When NiFeTe3 [P-6c2] is calculated with r2SCAN, the magnitude of the spin contribution to the iron magnetic moment in the presence of SOC is 2.93 μB. When Ce5ON4 [Immm] is calculated with r2SCAN, the Ce 5d electron count per atom (filled states) is 1.6, the Ce 5d-band center vs. E_F (occupied states) is -2.76 eV, the Ce 4f electron count per atom (filled states) is 1.1, the Ce 4f-band center vs. E_F (occupied states) is -0.76 eV, the O 2p electron count per atom (filled states) is 4.7 and the O 2p-band center vs. E_F (occupied states) is -5.11 eV. We ran r²SCAN+rVV10 on Bi3InTe4 [Pm] and found that its atomic volume is 34 Å³/atom. We ran LDA on PtSiP2 [P-4m2] (in the unit cell of NiSiP2) and found that its density of states N(E) averaged over approximately E_F ± 0.2 eV is 0.275 states/eV per atom and its Fermi velocity averaged over the Fermi surface is 6.147 10⁵ m/s. When Ba3Ho4O9 [R32] is calculated with r²SCAN shifted to the HSE06 gap, the n_o(589 nm) is 1.96 and the index of refraction for c-polarized light (589 nm) is 1.99. We ran r²SCAN+rVV10 on CuAuIn2Te4 [I-4] and found that its shear modulus μ is 18.1 GPa, its modulus of elasticity is 48.7 GPa, its transverse contraction ratio is 0.34, its mass per unit volume is 6.65 g/cm^3, its bulk modulus of elasticity is 51.9 GPa and its universal anisotropy index A^U is 0.84. We ran r2SCAN on Co6Ga5Ge [Cmmm] and found that its DOS at the Fermi level is 0.26 per eV per atom. When BaAlUO5 [C2/c] is calculated with HSE06, the maximum absolute local magnetic moment on U (atomic-sphere integration) is 0.87 μB. When Mn3Cu2IrSi6 [C2/m] is calculated with r²SCAN-L, the atomic volume is 12 Å³/atom. When Mo2PdPt3 [Pmm2] is calculated with r2SCAN, the interband ε_2 at 0.5 eV is 44, the interband ε_2 at 0.75 eV is 45, the interband ε_2 at 1 eV is 53, the interband ε_2 at 1.25 eV is 42, the interband ε_2 at 1.5 eV is 35 and the interband ε_2 at 2 eV is 36. When Ag3Ga2Al4 [P-1] is calculated with r2SCAN, the zz component of the Ga electric-field-gradient tensor in its principal axis system is -2.55 ×10²¹ V/m², the electric field gradient asymmetry η at the gallium nucleus is 0.78, the magnitude of the Ga quadrupole coupling constant is 10.5 MHz and the highest zero-field quadrupole resonance frequency of the Ga nuclei is 5.78 MHz. When YNb2Ga4 [I4/mmm] is calculated with r2SCAN, the Y 4d electron count per atom (filled states) is 2.1, the Y 4d-band center vs. E_F (occupied states) is -2.14 eV, the Nb 4d electron count per atom (filled states) is 4.3, the Nb 4d-band center vs. E_F (occupied states) is -1.87 eV, the Ga 4s electron count per atom (filled states) is 1.0 and the Ga 4s-band center vs. E_F (occupied states) is -6.81 eV. We ran r2SCAN on V2W4O17 [C2/m] and found that its mass per unit volume is 5.16 g/cm^3, its energy relative to competing phases is 37 meV per atom and its atomisation energy per atom is 6.22 eV/atom. Experimentally, Pb2Nb2O3(SeO3)4 (monoclinic) has a band gap of 3.15 eV. We ran G0W0 from r²SCAN on Pb2Nb2O3(SeO3)4 [C2/c] (on the r2SCAN structure) and found that its calculated E_gap is 4.6 eV. We ran PET-OMat-S (machine-learned potential) on CoPtRu2Si5 [P3m1] and found that its atomic volume is 15 Å³/atom. We ran PET-OMat-S (machine-learned potential) on Sr2Mg2Pd2Sn3Ge [C2] and found that its incompressibility is 51 GPa.